La2GeBr2 [R-3m]
functional: HSE06+D3
unit cell volume (hexagonal axes, Z = 3): 508.8 Å³
volume per atom: 33.92 Å³

Ba3P6N8O6 [P-3]
functional: PBEsol
unit cell volume (23 atoms): 298.0 Å³